According to r2SCAN, Al7Mn5Y (Cm) has a worst-axis resistivity scaling figure of merit ρ_0 × λ of 46.5 ×10⁻¹⁶ Ω m². According to r2SCAN, CaGa2O4 (P21/c) has a magnetic moment of 0.0 Bohr magnetons per atom. At the r2SCAN+U+rVV10 level, vanadium tetrafluoride (P2_1/c) shows an electron mass in a direction 27° away from the perpendicular to the b–c plane of 15 m0, an electron effective mass at 27° from the c axis of 16 m0 and a m_e*[010] of 28 m0. According to PBEsol, Zn2V2Se3S3 (Pm) (remark: doubtful: it relaxed to a cell whose proportions differ from the given one's by over 8%) has a heat of formation of -0.6 eV/atom. At the r2SCAN level, a small electron polaron in AuAsOS (P2_1) shows an energy gain of the trapped state over the delocalized state of 0.21 eV, a level position below the CBM of 1.22 eV, a strain energy of the distorted lattice of 1.01 eV and a barrier height for site-to-site hopping of 0.15 eV. At the r2SCAN+rVV10 level, PrTeI (Pmmn) shows a heat of formation of -1.7 eV/atom. At the AM05 level, AuAgSrGe2 (I-4m2) (remark: doubtful: it includes the strain energy of another functional's geometry) shows a heat of formation of -0.4 eV/atom. At the HSE06 level, CdZn2O3 (Cmc21) shows a computed energy gap of 1.9 eV. According to vdW-DF-C09, a thin film exposing the (110) face of Pd2Sc3Mg (film thickness ~12 Å) has a work function of 3.2 eV. At the r2SCAN level, Au7Pd5 (C2/m) shows a density of states at the Fermi energy of 0.40 per eV per atom. At the PBEsol level, In2AuAgS4 (P222_1) shows a heat of formation of -0.4 eV/atom. According to r2SCAN, Ni2PtCoSi5 (P3m1) has a lattice parameter along the a axis of 3.732 Å and a unit-cell parameter c of 9.921 Å. According to r2SCAN+rVV10, amorphous Sn72In23Ga5 oxide (remark: a learned potential made the glass) has a mass density ρ_m of 6.55 g/cm³. According to r2SCAN+rVV10, C6H14Cl4CoN2 (P2_1/c) has a magnetic moment of 0.1 Bohr magnetons per atom. According to r2SCAN with HSE06 band edges, Zn on S's site in 4H-ZnS (P63mc) (site 2a at 0 0 0.19) (remark: further charges may be stable) has a photoluminescence linewidth at 300 K for recombination of a valence-band hole with the defect in charge state +1 of 0.43 eV. According to HSE06, PrTeCl(001) surface (P4/nmm) (Te-terminated, with Pr beneath, from the bulk band edges) (remark: 4f levels left out) has a VBM depth below vacuum of 6.0 eV. At the r2SCAN level, Pd2SbO6 (P4_2/mnm) shows an EFG tensor eigenvalue V_zz for Sb of 5.07 ×10²¹ V/m², a quadrupole asymmetry parameter for antimony of 0.78, a magnitude of e²qQ/h at the Sb site of 66.6 MHz and a highest ν_NQR(Sb) of 18.3 MHz. At the evGW0@PBEsol level, C14H4Se12 (P-1) shows a computed energy gap of 2.2 eV. According to r2SCAN with HSE06 band edges, F_O in alpha-zinc pyrovanadate (Wyckoff position 8f (0.22, 0.42, 0.11)) has a photoluminescence linewidth at 300 K for recombination of a valence-band hole with the defect in charge state 0 of 0.62 eV. According to rigid-ion Morse (force field), SnCr2NiO6 (R3) ((11-20) in-plane biaxial strain of -1.5%) has a cell volume per atom of 10 Å³ per atom. According to r2SCAN, Rb2SrCd2O4 (C2/m) has a cell volume per atom of 20 Å³ per atom. According to r2SCAN, Al8Mn4Y(110) surface (I4/mmm) (YMn2-terminated, with 2 Al beneath) has a work function of 3.7 eV. According to r2SCAN, Ta2VC2 (C2/m) has a shear modulus μ of 150 GPa, a Young's modulus (Y) of 377 GPa, a Poisson's coefficient ν of 0.26, a crystallographic density D_x of 12 g/cm³, a bulk modulus of 257 GPa and a Ranganathan–Ostoja-Starzewski anisotropy index of 0.39. According to r2SCAN, Zn4YCa3 (Amm2) has a bulk modulus of 40 GPa. According to PBEsol, RbMgCsF4 (I4mm) has a min. optical phonon freq. at Γ (imag. as negative) of 70.13 cm^-1, a mean electronic dielectric constant ε_∞ of 2.311, a directionally averaged long-wavelength refractive index of 1.520 and a birefringence n_∥ − n_⊥ relative to the optic axis of -0.013. According to r2SCAN, Zn5Ti4Mg (P4/mmm) has an absorption cross section per unit volume of a small sphere in water from 400 to 700 nm of 13 μm²/μm³ and an absorption cross section per unit volume of a small sphere in water from 700 to 1350 nm of 5.2 μm²/μm³. At the r2SCAN+rVV10 level, a bismuth(0001)/matlockite-structured lanthanum oxychloride (001) stack (remark: this method failed a lab check: a work of adhesion's change between two substrates) shows an interfacial cleavage energy of 0.27 J/m^2, a W_ad (capped at 2γ_metal) of 0.27 J/m^2 and a contact angle θ of 97 deg. At the PBEsol level, SnMg2S3 (P-3m1) (remark: without LO-TO splitting) shows an ω_max(Γ) of 344 cm^-1. According to r2SCAN, ZnAg3 (I4/mmm) has a free-carrier plasma frequency of 9.13 eV, an rms band velocity at the Fermi level of 14.2 ×10⁵ m/s, an electrical resistivity times electron MFP of 8.50 ×10⁻¹⁶ Ω m², a plasma frequency along the direction where it is lowest of 8.98 eV, a plasma frequency along the direction where it is highest of 9.43 eV and a resistivity scaling figure of merit ρλ for the best axis of 8.09 ×10⁻¹⁶ Ω m². According to r2SCAN, Pb2NaIO6 (Fm-3m) has a density of states effective mass for electrons of 0.86 m0, a conduction band effective density of states N_c at 300 K of 2e+19 per cm³, a spacing of the two lowest CBs of 1.34 eV, a m_h of 2.2 m0, a valence-band density-of-states effective mass of 9.0 m0 and a valence band effective density of states N_v at 300 K of 6.8e+20 per cm³. According to r2SCAN+rVV10, F-43m AlP(110) on F-43m SiGe(110) has an interfacial separation energy per unit area of 2.54 J/m^2, a minimum atom–atom separation across the interface of 2.30 Å and an interfacial dipole step Δ_dip of -0.38 eV. At the r2SCAN+rVV10 with HSE06 band edges level, monolayer MoSi2N4 on 1T-TaS2 (remark: this method failed a lab check: a barrier's change between two contacts, against spectra) shows an n-type barrier height of 1.566 eV and a p-type barrier height of 0.811 eV.